PET-MAD-S 1.6 (machine-learned potential) gives TaNb2 in Cmmm a conventional cell volume (12 atoms) of 218.8 Å³.

PBEsol predicts that GaInO3 in R3m has a unit cell volume (hexagonal axes, 15 atoms) of 182.2 Å³.

PET-OMat-S (machine-learned potential) gives NiZn<sub>2</sub>Cu<sub>5</sub> in Pmmm, no. 47 a unit cell volume of 97.44 Å³, a number of formula units Z of 1 and a volume per atom of 12.18 Å³.

MACE-MPA-0 (machine-learned potential) gives LiCdO<sub>2</sub> in R-3m, no. 166 a unit cell volume (hexagonal axes) of 137.9 Å³ and a number of atoms in the cell of 12.